1. trigonal La6Co2Pt [P-31m]: r2SCAN+rVV10 bulk modulus B_0 22 GPa
2. hexagonal RhPd2Zn3Ga3 [P-62m]: DFT-r2SCAN small-sphere absorption in water over the 400–700 nm range 19 μm²/μm³, small-sphere absorption in water over the 700–1350 nm range 4.3 μm²/μm³
3. tetragonal Mg2PbGeAs4 [I-4]: DFT-r2SCAN wavenumber of the lowest-lying optical phonon at the Brillouin zone centre (negative if imaginary) 60.02 cm^-1
4. monoclinic KNa2PO2S2 [C2]: DFT-r2SCAN energy above the hull (EAH) 35 meV atom⁻¹, atomization energy per atom 3.99 eV per atom, ρ 2.24 g/cm^3
5. InSiTe [R-3m]: r2SCAN+rVV10 nearest-neighbour spacing d(Si–Si) 2.47 Å, shortest In–Si distance 2.58 Å, shortest In–Te distance 2.80 Å
6. orthorhombic-I HfO2 [Pbca], conduction-band electrons: r2SCAN+SOC thermopower at room temperature for a doping level of 1e+18 cm⁻³ -648 μV K⁻¹, thermopower at room temperature for a doping level of 1e+19 cm⁻³ -450 μV K⁻¹, thermopower at room temperature for a doping level of 1e+20 cm⁻³ -254 μV K⁻¹, thermopower at room temperature for a doping level of 1e+21 cm⁻³ -83 μV K⁻¹
7. tetragonal perovskite BaTiO3, Si_O, site 1b at 0.5 0.5 0.04: r2SCAN with HSE06 band edges (remark: further charges may be stable; By its imaginary polar vibration the perfect crystal would distort at 0 K, and these numbers are for the undistorted form) E_c − ε(0/+) 0.00 eV
8. monoclinic Mo3Ge2 [C2/m]: DFT-r2SCAN volume 15.3 Å³/atom
9. monoclinic SrCoSb2 [P2_1/m]: r2SCAN+rVV10 Co quadrupolar coupling magnitude 18.5 MHz, max. NQR freq. (Co) 3.89 MHz
10. In2Se2S [I41md]: r2SCAN+rVV10 (remark: without LO-TO splitting) highest-frequency Γ mode without LO–TO splitting 342 cm^-1
11. tetragonal Zr5Ru4Ag [P4/mmm]: DFT-r2SCAN wavelength of the dip in R(λ) 460 nm, reflectivity at the dip 45 %
12. tetragonal SrPdCuGe2 [I-4m2], at 8 GPa: DFT (LDA) density of states within about 0.2 eV of the Fermi energy 0.455 states/eV per atom
13. orthorhombic ordered GeSe0.75S0.25 [Pmn2_1]: DFT-r2SCAN n (E ∥ a) 5.212, refractive index n_b (E ∥ b) 4.181, refractive index for light polarized along the c axis 4.274
14. Pm-3m LaSn3(110) on F-43m GaP(110): r2SCAN+rVV10 (remark: this method failed a lab check: work of separation) work of separation 1.07 J/m2
15. monoclinic LaAgSnTe3 [P2_1/m]: r2SCAN+SOC (remark: The undoped crystal's own electrons and holes change the coefficient by 10 μV/K or more up to 10¹⁸ per cm³ at 900 K, and the second set's often at heavier doping and lower temperature too. Those values hang on the gap, and on giving electrons and holes the same relaxation time. r2SCAN usually makes a gap too narrow. HSE06 gives these bands a gap of 1.11 eV) S (undoped, highest-σ direction, 600 K) 402 μV K⁻¹, S (undoped, highest-σ direction, 900 K) 223 μV K⁻¹, Seebeck coefficient α without doping (second most conductive axis, T = 600 K) 490 μV K⁻¹, Seebeck coefficient α without doping (second most conductive axis, T = 900 K) 329 μV K⁻¹, undoped Seebeck coefficient along the third-best conducting direction at 600 K -150 μV K⁻¹
16. orthorhombic ordered Rb0.5Li0.5HI2 [I222]: MACE-MPA-0 (machine-learned potential) wavenumber of the lowest-lying optical phonon at the Brillouin zone centre (negative if imaginary) -34.87 cm^-1